* CaAu₂Al₅ [Immm]: DFT (r2SCAN) perceptual lightness L* 82, redness (a*) -2, CIELAB b* -3, CIELAB chroma C* 3
* olivine-type Ca₂SiSe₄: r2SCAN+U ΔSCF, scaled to measurement estimated position of the lowest-energy 4f–5d absorption of trivalent cerium 2.54 eV
* WPt2Cu [P4/mmm]: DFT (r2SCAN) mean Bader charge on tungsten atoms 1.04 e, mean Bader charge on platinum atoms -0.67 e, mean Bader charge on copper atoms 0.30 e
* LaRuIr2Al4 [R-3m]: DFT (r2SCAN) mean Bader basin volume V_Bader of La 23.8 Å³, mean Bader basin volume V_Bader of Ru 20.9 Å³, mean Bader basin volume V_Bader of Ir 31.7 Å³, mean Bader basin volume V_Bader of Al 7.7 Å³
* La₅Sc [P6̄2m]: DFT (r2SCAN) net magnetization 0.00 μB per atom
* AgCu₂PSe₄ [I4̄2m]: DFT (r2SCAN) net magnetization 0.00 μB per atom
* Hf₂Si₃C₅ [I4̄m2]: DFT (r2SCAN) E_form -0.25 eV per atom
* URhSn₅ [P4/mmm]: PET-OMat-S (machine-learned potential) (remark: without LO-TO splitting) highest Γ-point phonon frequency 163 1/cm
* RhGaSb [F4̄3m]: DFT (r2SCAN) E_form -0.44 eV per atom
* MgPd₆Au₂ [P4₂/mnm]: DFT (r2SCAN) perceptual lightness L* 83, redness (a*) 0.00, CIELAB b* 6, CIELAB chroma C* 6
* MgHf₄Pd₁₅ [P4/mmm]: DFT (r2SCAN) σ_abs/V for a small spherical nanoparticle in water at λ = 400–700 nm 7.6 μm²/μm³, σ_abs/V for a small spherical nanoparticle in water at λ = 700–1350 nm 2.1 μm²/μm³
* Pd₅GaSi [P4/mmm]: DFT (r2SCAN) Si 3p electron count per atom (filled states) 2.7, silicon 3p band centre (filled states only, Fermi level at zero) -4.06 eV
* IrIn4S2 [C2/m]: r2SCAN+rVV10 E_form -0.45 eV per atom
* BeAu₂SiTeSe₃ [P1]: BEEF-vdW (remark: doubtful: it includes the strain energy of another functional's geometry) E_form -0.17 eV per atom
* CdSnPAs [I2₁2₁2₁]: DFT (r2SCAN) electron effective mass m* 0.03 mₑ
* OI-hafnium oxide, Oᵢ defect: r2SCAN with HSE06 band edges ZPL (e⁻ capture at q = 0) 3.21 eV, Franck–Condon relaxation energy on electron trapping by the 0 charge state 2.94 eV